{"compound": "Nb3Ta3Al2", "space_group": "R32", "method": "PET-OMAD-S (machine-learned potential)", "unit-cell volume (hexagonal axes) [Å³]": 409.4, "number of atoms in the cell": 24}
{"compound": "Cu2SnS3", "space_group": "Cc", "method": "HISS", "unit-cell volume [Å³]": 482.6, "number of formula units Z": 4, "volume per atom [Å³]": 20.11}
{"compound": "trigonal WSeTe", "space_group": "P-3m1", "method": "PBE+D3(BJ)", "unit-cell volume [Å³]": 131.3, "number of atoms in the cell": 6}
{"compound": "orthorhombic Sn2GePb5", "space_group": "Pmm2", "method": "PET-OMAD-S (machine-learned potential)", "unit-cell volume [Å³]": 296.6, "number of formula units Z": 1}
{"compound": "cubic Ta3MoC4 (tantalum molybdenum carbide)", "space_group": "Pm-3m", "method": "PET-OMat-S (machine-learned potential)", "unit-cell volume [Å³]": 88.22, "number of formula units Z": 1, "volume per atom [Å³]": 11.03}
{"compound": "hexagonal HfTiGe (hafnium titanium germanide)", "space_group": "P-62m", "method": "DFT (PBEsol)", "unit-cell volume [Å³]": 155.5, "number of atoms in the cell": 9, "volume per atom [Å³]": 17.28}
{"compound": "rhombohedral ZnSiN2", "space_group": "R-3m", "method": "PET-OMat-S (machine-learned potential)", "unit-cell volume (hexagonal axes) [Å³]": 105.5, "number of atoms in the cell": 12}
{"compound": "monoclinic Gd2OsO7 (gadolinium osmium oxide)", "space_group": "Cc", "method": "DFT (r2SCAN)", "unit-cell volume [Å³]": 658.4, "number of formula units Z": 4}
{"compound": "orthorhombic YSeI", "space_group": "Pmmn", "method": "sX-LDA", "unit-cell volume (6 atoms) [Å³]": 203.7}
{"compound": "rhombohedral AgSbSeS", "space_group": "R3m", "method": "PET-OMAD-S (machine-learned potential)", "unit-cell volume (hexagonal axes) [Å³]": 257.6, "number of formula units Z": 3}
{"compound": "tetragonal Ir-Mn compound IrMn", "space_group": "P4/mmm", "method": "hybrid DFT (HSE06)", "remark": "doubtful", "unit-cell volume [Å³]": 28.96, "number of atoms in the cell": 2}
{"compound": "orthorhombic Zn2InPN4", "space_group": "Pmn21", "method": "r2SCAN+rVV10", "unit-cell volume (Z = 2) [Å³]": 182.7}